r2SCAN+rVV10 run on C13H13AgN2O2S (P-1, triclinic) finished: elastic tensor component C44 = 9.3 GPa, elastic tensor component C55 = 9.8 GPa, elastic tensor component C66 = 7.9 GPa, elastic tensor component C14 = 0.2 GPa, elastic tensor component C15 = -1.4 GPa, elastic tensor component C16 = 0.5 GPa
r²SCAN run on Ag5Y2 (Ibam, orthorhombic) finished: Y 4d electron count per atom (filled states) = 2.1, mean energy of the filled yttrium 4d states measured from the Fermi level = -2.09 eV, Ag 4d electron count per atom (filled states) = 9.8, mean energy of the filled silver 4d states measured from the Fermi level = -5.13 eV
PBEsol, Reuss's bound at 300 K, on the crystal relaxed again in that run on CaWO4 (I41/a) finished: bulk modulus B = 76 GPa; vs expt.: bulk modulus 77.28 GPa (tetragonal, 295 K, adiabatic, Hill average of single-crystal elastic constants)
r2SCAN+rVV10 run on ThRb2Cl8 (C2/m, monoclinic) finished: ρ = 3.10 g/cm3
r²SCAN run on V2Hf (I41/amd, tetragonal) finished: shear modulus = 35 GPa, Young's modulus of elasticity = 96 GPa
r2SCAN shifted to the HSE06 gap run on Al2Au2Se3S (C2, monoclinic) finished: refractive index n for 589 nm light polarised at 16° to the c axis = 2.73, refractive index n at 47° from [100] (λ = 589 nm) = 2.77, refractive index along the b axis at 589 nm = 2.81
HSE run on CaB2SiO6 (R-3, rhombohedral) finished: calculated band gap Eg = 7.90 eV
r2SCAN+rVV10 run on Bi2CaSe4 (R-3m, rhombohedral) finished: shear modulus = 22.3 GPa, Young's modulus of elasticity = 55.6 GPa, Poisson's ratio (μ) = 0.25, ρ = 6.49 g/cm3, B = 34.2 GPa, universal anisotropic index = 1.2
r²SCAN run on ZnRuMn2N (P4/mmm, tetragonal) finished: E_f = -0.29 eV/atom
r2SCAN with HSE06 band edges run on wurtzite ZnS, H at an interstitial site (H_i) finished: charge-state transition level (+/-) referenced to the VBM = 2.15 eV, charge-state transition level (+/-) under the CBM = 1.29 eV
r²SCAN run on Cd7MgO8 (P3m1, trigonal) (remark: signs depend on the cell's orientation) finished: piezoelectric coefficient d15 = -21.5 pC/N, piezoelectric coefficient d22 = 2.5 pC/N, piezoelectric coefficient d31 = -22.8 pC/N, piezoelectric coefficient d33 = 54.1 pC/N
r2SCAN+rVV10 with HSE06 band edges run on r-BS (R-3m), B vacancy, in the growth that favours it most (remark: further charges may be stable) finished: energy of formation for net charge 0 with the electron chemical potential at the VBM = 2.52 eV, energy of formation for net charge -1 with the electron chemical potential at the VBM = 2.73 eV, energy of formation for net charge -2 with the electron chemical potential at the VBM = 5.30 eV